{"compound": "tetragonal Sn₂TiW", "space_group": "I4/mmm", "method": "r2SCAN", "formation energy [eV per atom]": 0.07}
{"compound": "rhombohedral As₂CaIn₂", "space_group": "R-3m", "system": "at 300 K", "method": "r2SCAN+rVV10", "cubic forces at classical thermal displacements percent of harmonic": 21, "four phonon percent of heat carrying phonons scattering": 7, "tunnelling percent of conductivity": 2}
{"compound": "(10-2)-oriented triclinic Ge₃Mo₂O₉ surface", "space_group": "P-1", "method": "r2SCAN+U", "remark": "may be polar", "surface energy [J/m²]": 1.35}
{"compound": "tetragonal Rb₄S₄Si", "space_group": "P4₂/nmc", "method": "r2SCAN+rVV10", "energy above hull [meV/atom]": 20, "cohesive energy [eV/atom]": 3.63, "density [g/cm³]": 2.97}
{"compound": "cubic C₉Ca₂La₂Mg", "space_group": "Pn-3m", "method": "r2SCAN", "volume [Å³ per atom]": 14.6}
{"compound": "tetragonal CrPd₆V", "space_group": "P4/mmm", "method": "r2SCAN", "electrons per atom (filled shells, V 3d)": 3.7, "band centre from the Fermi level (filled shells, V 3d) [eV]": -1.97, "electrons per atom (filled shells, Cr 3d)": 4.8, "band centre from the Fermi level (filled shells, Cr 3d) [eV]": -1.69, "electrons per atom (filled shells, Pd 4d)": 9.3, "band centre from the Fermi level (filled shells, Pd 4d) [eV]": -2.95}
{"compound": "trigonal NaP₂RbZn₂", "space_group": "P-3m1", "method": "r2SCAN", "hole mass (harmonic mean over directions) [m_e]": 0.228}
{"compound": "C2/m TaSb₂(20-1) on top of I-42m Cu₂CdSnTe₄(101)", "method": "r2SCAN+rVV10", "shortest distance across [Å]": 2.85, "interface dipole [eV]": 0.191}
{"compound": "orthorhombic BrCl₅Rb₂V₂", "space_group": "Amm2", "method": "WC", "remark": "not the ground state; doubtful", "largest spin moment on one atom [μB]": 1.881}
{"compound": "YAlO3", "space_group": "R-3c", "method": "r2SCAN", "mean Bader basin volume (Y) [Å³]": 11.9, "mean Bader basin volume (Al) [Å³]": 3.0, "mean Bader basin volume (O) [Å³]": 11.8}
{"compound": "monoclinic CuGeRu₅V₃", "space_group": "Cm", "method": "r2SCAN, harmonic", "top of the phonon spectrum by r2SCAN [cm⁻¹]": 329, "lowest phonon among the waves that double the cell (negative if imaginary) by r2SCAN [cm⁻¹]": 70, "ratio of the lowest phonon gap's upper edge to its lower (1 if there is no gap) by r2SCAN": 1, "root-mean-square displacement of Ge along one axis at 0 K by r2SCAN [Å]": 0.0361, "mean frequency of Ge's vibrations by r2SCAN [cm⁻¹]": 200, "mean force constant of Ge by r2SCAN [N/m]": 185}
{"compound": "β-NaFeO2-type GaLiS₂", "method": "r2SCAN+rVV10", "net magnetic moment [μB per atom]": 0.00}
{"compound": "B-O₅Ta₂", "space_group": "C2/c", "system": "point defect Sc(Ta)", "method": "DD-RSH-CAM", "remark": "further charges may be stable", "emission width at 300 K (electron capture at charge -1) [eV]": 0.83}
{"compound": "orthorhombic Ga₂In₅Sr", "space_group": "Immm", "method": "r2SCAN", "elastic constant (C44) [GPa]": 7.4, "elastic constant (C55) [GPa]": 14.7, "elastic constant (C66) [GPa]": 4.6}
{"compound": "orthorhombic O₅PRbV", "space_group": "P2₁2₁2₁", "method": "r2SCAN+U shifted to the HSE06 gap", "onset of direct absorption at 1 per μm [eV]": 4.45, "calculated onset above band gap [eV]": 0.07, "onset of direct absorption at 10 per μm [eV]": 6.38, "direct absorption at 589 nm [per μm]": 0.00, "efficiency of an ideal solar cell 0.5 μm thick by direct absorption [%]": 0.0}
{"compound": "WSSe/MoₓW₁₋ₓS₂ (x = 0.25) vdW heterojunction", "method": "r2SCAN+rVV10 with HSE06 band edges", "remark": "this method failed a lab check: barrier for holes", "hole barrier from the lower sheet into the upper [eV]": -0.702}
{"compound": "monoclinic HO₄PSn", "space_group": "P2₁/c", "system": "point defect C(O), site 4e at 0.49 0.08 0.77", "method": "r2SCAN+rVV10 with HSE06 band edges", "remark": "further charges may be stable", "transition level above valence band (-1/-2) [eV]": 1.92, "transition level below conduction band (-1/-2) [eV]": 2.53}
{"compound": "triclinic F₁₀SbTa", "space_group": "P-1", "system": "electron carriers", "method": "r2SCAN + SOC", "Seebeck coefficient at 600 K (doping 1e+18 per cm³) [μV/K]": -624, "Seebeck coefficient at 600 K (doping 1e+19 per cm³) [μV/K]": -426, "Seebeck coefficient at 600 K (doping 1e+20 per cm³) [μV/K]": -233, "Seebeck coefficient at 600 K (doping 1e+21 per cm³) [μV/K]": -70}
{"compound": "CoPt2", "space_group": "Immm", "method": "r2SCAN", "largest atomic moment [μB]": 2.21, "magnetisation [T]": 0.76, "size of the spin polarisation at Fermi level [%]": 29, "lead of parallel spins over the best other order [meV per magnetic atom]": 64}
{"compound": "tetragonal BaBi₂Zn₂", "space_group": "I4/mmm", "system": "+1.5% uniaxial strain along [110]", "method": "PBEsol", "remark": "doubtful: the k-mesh, or the interpolation on it, may be too coarse", "energy relative to the unstrained cell [meV/atom]": 0.086, "uniaxial stress, positive in tension [GPa]": 0.160}
{"compound": "Tb2SiCl2", "space_group": "P-3m1", "system": "P on Si's site", "method": "HSE06", "remark": "4f levels left out", "transition level above valence band (+1/0) [eV]": 0.19, "transition level below conduction band (+1/0) [eV]": 0.00}
{"compound": "monoclinic AgCu₄NiSn₂", "space_group": "Pm", "method": "SevenNet-0 (machine-learned potential)", "formation energy [eV per atom]": -0.01}
{"compound": "tetragonal Bi₂O₂S", "space_group": "I4/mmm", "system": "hole-type charge carriers", "method": "HSE06 + SOC", "Seebeck coefficient at 900 K (doping 1e+18 per cm³) [μV/K]": 829, "Seebeck coefficient at 900 K (doping 1e+19 per cm³) [μV/K]": 656, "Seebeck coefficient at 900 K (doping 1e+20 per cm³) [μV/K]": 458, "Seebeck coefficient at 900 K (doping 1e+21 per cm³) [μV/K]": 257}
{"compound": "tetragonal BeCN₂", "space_group": "I-42d", "system": "point defect Sc(Be), in equilibrium with the phases into which the crystal would decompose", "method": "r2SCAN with HSE06 band edges", "formation energy with Fermi level at valence band top (charge 0) [eV]": 3.10, "formation energy with Fermi level at valence band top (charge -1) [eV]": 6.61, "formation energy with Fermi level at valence band top (charge -2) [eV]": 11.86, "formation energy with Fermi level at valence band top (charge -3) [eV]": 17.39}